Simulation summary

MgHf2FeIr2Al2 in P-4m2 by DFT-r2SCAN → states at the Fermi level 0.45 per eV per atom
cristobalite-type boron arsenate(1 1 2), O termination above BAs, from the bulk band edges by DFT-HSE06 → surface electron affinity 4.94 eV
scandium(III) sulfide in C2/m, No. 12, Mn on the Sc site, 2a site at (0, 0, 0) by r²SCAN with HSE06 band edges → unpaired electrons (charge +1) 3, unpaired electrons (charge 0) 4, unpaired electrons (charge -1) 5
Ba2MnTiO6 in R-3m, No. 166, for T = 300 K by r²SCAN+U → cubic forces at classical thermal displacements percent of harmonic 14, four phonon percent of heat carrying phonons scattering 7, tunnelling percent of conductivity 9
V2Ni5Rh2 in P-1 by DFT-r2SCAN → interband ε2 (3 eV) 18, interband ε2 (5 eV) 6.8
La5ScIn2N2 in I4/mmm by HISS → volume 25.5 Å³ per atom
SrCo(AsO4)(OH) in P212121, (001) surface, ending in CoH over 3 O by r²SCAN+U → surface energy 0.88 J/m²
LaCr4N4 in I4/m, No. 87 by r²SCAN with spin–orbit coupling → orbital moments (spins along a, Cr) -0.017 μB
Rb2KNp2O7 in P-1 by r²SCAN+U → field gradient Vzz (K) -0.31 ×10²¹ V/m², field gradient's asymmetry (K) 0.10, quadrupole coupling size (K) 0.451 MHz, highest NQR line (K) 0.226 MHz
SrIrSn2 in Cmcm, No. 63 by DFT-r2SCAN → mean Bader charge (Sr) 1.37 e, mean Bader charge (Ir) -1.51 e, mean Bader charge (Sn) 0.07 e
strontium indate in Pnma, No. 62, neutral Sr vacancy, Sr-rich limit by DFT-r2SCAN → change of net moment 0.0 μB
CuMnIn2Te4 in I-42m, No. 121 by r²SCAN+rVV10 → log moment slope with log volume 0.45, hydrostatic bulk modulus 40.2 GPa
Ag2SnTe3 in Imm2, No. 44 by r²SCAN+rVV10 → band centre from the Fermi level (filled shells, Te 5s) -11.58 eV, electrons per atom (filled shells, Te 5p) 4.5, band centre from the Fermi level (filled shells, Te 5p) -2.95 eV
K2UB2O7 in C2/c, No. 15 by r²SCAN shifted to the HSE06 gap → refractive index at 589 nm (nearly perpendicular to the bc plane) 1.68, refractive index at 589 nm (along b) 1.74, refractive index at 589 nm (at 8° from c) 1.75
V5Cu in P4/mmm, No. 123 by SevenNet-l3i5 (machine-learned potential) → shear modulus (Hill average) 44.73 GPa, Young's modulus (Hill average) 122.0 GPa, elastic constant C11 210.2 GPa, elastic constant C12 129.8 GPa, elastic constant C13 115.2 GPa, elastic constant C33 199.9 GPa
cubic GaAs(110)/tetragonal InGaP2(100) [zincblende (110)] by r²SCAN+rVV10 (remark: not checked against measurements) → valence offset (film less substrate) 0.33 eV, conduction offset (film less substrate) -0.13 eV [experimental value: the interface of GaAs with Ga0.5In0.5P: valence band offset 0.3 eV (GaAs's edge is the higher, lattice-matched), conduction band offset 0.03 eV (Ga0.5In0.5P's edge is the higher, lattice-matched)]
SrRuCuGe2 in I-4m2 by DFT-r2SCAN → nearest neighbours (Cu–Ge) 2.44 Å, nearest neighbours (Ru–Ge) 2.44 Å, nearest neighbours (Sr–Ge) 3.27 Å
KLaMgS3 in Pnma, No. 62 by r²SCAN+rVV10 → mean Bader basin volume (K) 21.0 Å³, mean Bader basin volume (La) 21.3 Å³, mean Bader basin volume (Mg) 6.0 Å³, mean Bader basin volume (S) 34.0 Å³
La2CrO5 in Pnma, No. 62 by r²SCAN+U → bulk over shear modulus 2.17, longitudinal sound speed 5.75 km/s, transverse sound speed 3.08 km/s, mean sound speed 3.44 km/s, Debye temperature 414 K, minimum lattice thermal conductivity 1.1 W/(m K)
GaAl2N3 in Amm2, No. 38 by DFT-HSE06 → volume 10.2 Å³ per atom
SrPt2Zn9 in I41/amd by DFT-r2SCAN → energy of formation -0.43 eV per atom
ZnMnSnO4 in P4122, No. 91, for T = 600 K by r²SCAN+U → lattice thermal conductivity 3.3 W/(m K), isotopically pure lattice thermal conductivity 3.3 W/(m K), lattice thermal conductivity in 100 nm grains 2.4 W/(m K), lattice thermal diffusivity 1.0 mm²/s, isochoric heat capacity 3.21 MJ/(m³ K), heat capacity weighted anharmonic linewidth percent of frequency 5.6
MgNi4O8 in R-3m by r²SCAN+U → energy of formation -1.19 eV per atom
CaGeTe2 in Pm by r²SCAN+rVV10 → spontaneous polarisation 36.0 μC/cm², switching barrier upper bound 36.0 meV/atom, polar well depth upper bound 36.0 meV/atom, ideal switching field upper bound 9.7 MV/cm, non-polar reference's energy above the crystal 36.0 meV/atom